Calculated properties

Compound & Space group & Functional & Result \\
\hline
orthorhombic Ir$_2$Ba$_5$O$_{10}$ & #20 & r²SCAN & average phonon frequency of the Ba atoms 96 1/cm; average phonon frequency of the Ir atoms 179 1/cm; average phonon frequency of the O atoms 360 1/cm \\
rhombohedral Ga$_2$MgS$_4$ & #166 & r2SCAN+rVV10 & average phonon frequency of the Mg atoms 257 1/cm; average phonon frequency of the Ga atoms 181 1/cm; average phonon frequency of the S atoms 258 1/cm \\
orthorhombic Ti$_2$Ba$_3$O$_7$ & #42 & r²SCAN & average phonon frequency of the Ba atoms 114 1/cm; average phonon frequency of the Ti atoms 303 1/cm; average phonon frequency of the O atoms 372 1/cm \\
monoclinic W$_4$Gd$_2$O$_{15}$ & #14 & r²SCAN & average phonon frequency of the Gd atoms 135 1/cm; average phonon frequency of the W atoms 201 1/cm; average phonon frequency of the O atoms 453 1/cm \\
Ba3Rh2HfO9 & P-3m1 & r²SCAN & average phonon frequency of the Ba atoms 111 1/cm; average phonon frequency of the Rh atoms 244 1/cm; average phonon frequency of the Hf atoms 156 1/cm; average phonon frequency of the O atoms 363 1/cm \\
rhombohedral In$_4$HgAs$_4$Se & #160 & r2SCAN+rVV10 & average phonon frequency of the Hg atoms 58 1/cm; average phonon frequency of the In atoms 122 1/cm; average phonon frequency of the As atoms 172 1/cm; average phonon frequency of the Se atoms 141 1/cm \\
olivine-type SmNaGeO$_4$ & - & r²SCAN & average phonon frequency of the Na atoms 194 1/cm; average phonon frequency of the Sm atoms 140 1/cm; average phonon frequency of the Ge atoms 297 1/cm; average phonon frequency of the O atoms 433 1/cm \\